Calculations on Al$_3$Ni$_2$Ta in P4/mmm with vdW-DF yield a unit cell volume (Z = 1) of 84.63 Å³ and a volume per atom of 14.10 Å³.
Calculations on Bi$_2$CaMgRb$_2$ in P-4m2 with PET-OMat-S+D3(BJ) (machine-learned potential) yield a unit cell volume of 228.1 Å³ and a number of formula units Z of 1.
With PET-OMat-S (machine-learned potential), we obtain for Al$_2$LaO$_6$Sb in R3 a unit cell volume (hexagonal axes, Z = 3) of 337.0 Å³ and a volume per atom of 11.23 Å³.
Calculations on KRbCa$_2$AsSb in P4mm with PET-OMAD-S (machine-learned potential) yield a unit cell volume of 216.4 Å³ and a number of formula units Z of 1.
Calculations on Na2LiNpO4 in P2/m with r2SCAN yield a unit cell volume of 100.0 Å³ and a number of formula units Z of 1.
Calculations on CuNiRuTa in Pmmm with r2SCAN yield a unit cell volume of 52.71 Å³ and a number of formula units Z of 1.
With r2SCAN, we obtain for CoGe$_2$Hf$_2$NiSi$_2$ in Pm a unit cell volume of 118.0 Å³ and a number of atoms in the cell of 8.
Calculations on C$_4$Cl$_6$ in C2/m with r²SCAN+D3(BJ) yield a unit cell volume of 509.8 Å³ and a number of atoms in the cell of 20.
Calculations on F$_8$SbTl in P-1 with optB86b-vdW yield a unit cell volume of 143.3 Å³, a number of atoms in the cell of 10 and a volume per atom of 14.33 Å³.
With PBEsol, we obtain for GaNiTi in P-62m a unit cell volume of 120.9 Å³ and a number of atoms in the cell of 9.
Calculations on Li5Fe5Cr2O12 in C2 with r²SCAN+U yield a unit cell volume (Z = 2) of 433.0 Å³ and a volume per atom of 9.020 Å³.
Calculations on zinc blende CdS with PBE yield a unit cell volume (8 atoms) of 212.3 Å³.
With SevenNet-l3i5 (machine-learned potential), we obtain for FeO$_6$YZn in P312 a unit cell volume of 106.9 Å³, a number of formula units Z of 1 and a volume per atom of 11.88 Å³.
Calculations on Ba$_3$O$_8$Sb$_2$ in R-3m with r²SCAN+D3(BJ) yield a unit cell volume (hexagonal axes) of 675.4 Å³ and a number of formula units Z of 3.
With r²SCAN+U+rVV10, we obtain for Cl$_8$Mn$_2$Rb$_3$ in C2/m a unit cell volume of 772.2 Å³ and a number of formula units Z of 2.
Calculations on SnZr$_2$ in I4/mcm with HSE06 yield a unit cell volume of 272.5 Å³ and a number of atoms in the cell of 12.